GdPtSn (Pnma, orthorhombic); DFT-r2SCAN; mean Bader basin volume V_Bader of Gd 17.8 Å^3; mean Bader basin volume V_Bader of Pt 27.2 Å^3; mean Bader basin volume V_Bader of Sn 21.7 Å^3
C12H13ClO4 (P-1, triclinic); r²SCAN+rVV10; mean Bader basin volume V_Bader of C 9.2 Å^3; mean Bader basin volume V_Bader of H 6.3 Å^3; mean Bader basin volume V_Bader of O 14.2 Å^3; mean Bader basin volume V_Bader of Cl 29.9 Å^3
CaLa2Pd (Pnma, orthorhombic); DFT-r2SCAN; mean Bader basin volume V_Bader of Ca 18.2 Å^3; mean Bader basin volume V_Bader of La 37.3 Å^3; mean Bader basin volume V_Bader of Pd 37.5 Å^3
Pr2OSe2 (P21/c, monoclinic); DFT-r2SCAN; mean Bader basin volume V_Bader of Pr 19.6 Å^3; mean Bader basin volume V_Bader of O 14.5 Å^3; mean Bader basin volume V_Bader of Se 33.4 Å^3
Na6MgF8 (Fm-3m); DFT-r2SCAN; mean Bader basin volume V_Bader of Na 8.0 Å^3; mean Bader basin volume V_Bader of Mg 4.4 Å^3; mean Bader basin volume V_Bader of F 16.8 Å^3
BaMgIn2Ga (I-4m2, tetragonal); DFT-r2SCAN; mean Bader basin volume V_Bader of Ba 29.3 Å^3; mean Bader basin volume V_Bader of Mg 9.2 Å^3; mean Bader basin volume V_Bader of In 36.5 Å^3; mean Bader basin volume V_Bader of Ga 27.5 Å^3
FePdAs6 (C2/m, monoclinic); DFT-r2SCAN; mean Bader basin volume V_Bader of Fe 11.4 Å^3; mean Bader basin volume V_Bader of Pd 17.3 Å^3; mean Bader basin volume V_Bader of As 19.8 Å^3
Sr2Sc2Bi2As (I4/mmm, tetragonal); r²SCAN+rVV10; mean Bader basin volume V_Bader of Sr 23.1 Å^3; mean Bader basin volume V_Bader of Sc 13.0 Å^3; mean Bader basin volume V_Bader of Bi 57.1 Å^3; mean Bader basin volume V_Bader of As 30.9 Å^3
Bi2Sn3S8 (C2/m, monoclinic); r²SCAN+rVV10; mean Bader basin volume V_Bader of Bi 25.2 Å^3; mean Bader basin volume V_Bader of Sn 16.9 Å^3; mean Bader basin volume V_Bader of S 30.0 Å^3
HfGeSe3 (Pnma, orthorhombic); r²SCAN+rVV10; mean Bader basin volume V_Bader of Hf 13.0 Å^3; mean Bader basin volume V_Bader of Ge 23.0 Å^3; mean Bader basin volume V_Bader of Se 31.3 Å^3
InSAt (P21/c); r²SCAN+rVV10; mean Bader basin volume V_Bader of In 19.6 Å^3; mean Bader basin volume V_Bader of S 30.7 Å^3; mean Bader basin volume V_Bader of At 51.6 Å^3
Ca3Ga2O6 (I4/mmm, tetragonal); DFT-r2SCAN; mean Bader basin volume V_Bader of Ca 11.8 Å^3; mean Bader basin volume V_Bader of Ga 7.8 Å^3; mean Bader basin volume V_Bader of O 13.9 Å^3
CaPd2P2 (I4/mmm, tetragonal); DFT-r2SCAN; mean Bader basin volume V_Bader of Ca 12.8 Å^3; mean Bader basin volume V_Bader of Pd 17.6 Å^3; mean Bader basin volume V_Bader of P 17.6 Å^3
Sc4RhCu2Ag (R-3m); DFT-r2SCAN; mean Bader basin volume V_Bader of Sc 11.3 Å^3; mean Bader basin volume V_Bader of Rh 27.2 Å^3; mean Bader basin volume V_Bader of Cu 21.2 Å^3; mean Bader basin volume V_Bader of Ag 26.1 Å^3
Fe2RhIr6 (P-1); DFT-r2SCAN; mean Bader basin volume V_Bader of Fe 9.4 Å^3; mean Bader basin volume V_Bader of Rh 13.3 Å^3; mean Bader basin volume V_Bader of Ir 15.3 Å^3
Ta2PdS5 (Cmcm, orthorhombic); r²SCAN+rVV10; mean Bader basin volume V_Bader of Pd 17.8 Å^3; mean Bader basin volume V_Bader of Ta 11.8 Å^3; mean Bader basin volume V_Bader of S 24.6 Å^3
Rb2LiBS3 (C2, monoclinic); r²SCAN+rVV10; mean Bader basin volume V_Bader of Rb 28.7 Å^3; mean Bader basin volume V_Bader of Li 3.6 Å^3; mean Bader basin volume V_Bader of B 4.8 Å^3; mean Bader basin volume V_Bader of S 36.3 Å^3
Rb8Pt3O8 (C2/m, monoclinic); r²SCAN+rVV10; mean Bader basin volume V_Bader of Rb 26.8 Å^3; mean Bader basin volume V_Bader of Pt 29.0 Å^3; mean Bader basin volume V_Bader of O 17.4 Å^3
LiScPtIn (F-43m, cubic); DFT-r2SCAN; mean Bader basin volume V_Bader of Li 3.5 Å^3; mean Bader basin volume V_Bader of Sc 11.7 Å^3; mean Bader basin volume V_Bader of Pt 30.8 Å^3; mean Bader basin volume V_Bader of In 23.3 Å^3
Rb2KCdCl5 (Immm, orthorhombic); r²SCAN+rVV10; mean Bader basin volume V_Bader of Rb 27.9 Å^3; mean Bader basin volume V_Bader of K 25.1 Å^3; mean Bader basin volume V_Bader of Cd 15.1 Å^3; mean Bader basin volume V_Bader of Cl 34.5 Å^3
Zr6SnBi (Amm2); DFT-r2SCAN; mean Bader basin volume V_Bader of Zr 19.9 Å^3; mean Bader basin volume V_Bader of Sn 30.5 Å^3; mean Bader basin volume V_Bader of Bi 31.4 Å^3
Zr2CP (R-3m, rhombohedral); DFT-r2SCAN; mean Bader basin volume V_Bader of Zr 12.5 Å^3; mean Bader basin volume V_Bader of C 15.7 Å^3; mean Bader basin volume V_Bader of P 22.1 Å^3
MgNi2As (Cmcm, orthorhombic); DFT-r2SCAN; mean Bader basin volume V_Bader of Mg 5.7 Å^3; mean Bader basin volume V_Bader of Ni 15.7 Å^3; mean Bader basin volume V_Bader of As 18.3 Å^3
Sr4Cu2Zn3 (C2/m, monoclinic); DFT-r2SCAN; mean Bader basin volume V_Bader of Sr 27.2 Å^3; mean Bader basin volume V_Bader of Cu 24.0 Å^3; mean Bader basin volume V_Bader of Zn 29.5 Å^3